Computed values

HISS predicts that Fe4USi4 (I4/m) (ε_biax = +3.6% in the (001) plane, all other strains zero) (remark: not the ground state) has a magnetic moment per atom of 0.3 Bohr magnetons per atom.

OFR2 gives Au3V (Pm-3m) a magnetic moment per atom of 0.9 Bohr magnetons per atom.